Calculations on Cl3 I1 (space group P-1) with PET-OMAD-S+D3(BJ) (machine-learned potential) yield a cell volume (8 atoms) of 221.0 Å³. Calculations on Heusler VNi2Sn (space group Fm-3m) with DFT (PBE) (remark: not the ground state) yield a cell volume of 221.4 Å³ and a number of formula units Z of 4. Calculations on vacancy-ordered double perovskite Cs₂SnCl₆ (space group Fm-3m) with r²SCAN+D3(BJ) yield a cell volume of 1099 Å³ and a number of formula units Z of 4. With PET-OMat-S (machine-learned potential), we obtain for the Co-Pt-Ni compound CoPtNi (space group Imm2) a cell volume (Z = 2) of 75.40 Å³. With PET-MAD-S 1.6 (machine-learned potential), we obtain for C1 N3 Nb2 Ta2 (space group P3m1) a cell volume of 88.52 Å³ and a number of atoms in the cell of 8. Calculations on A15 Nb3Pb (space group Pm-3n) with DFT (PBEsol) yield a cell volume of 149.4 Å³ and a number of formula units Z of 2. With GFN1-xTB (tight binding), we obtain for the indium aluminum nitride In₃AlN₄ (space group Pmm2) a cell volume of 127.6 Å³, a number of formula units Z of 1 and a volume per atom of 15.95 Å³. Calculations on the titanium nitride Ti₈N₅ (space group P-4m2) with r2SCAN meta-GGA yield a cell volume of 150.0 Å³ and a number of atoms in the cell of 13.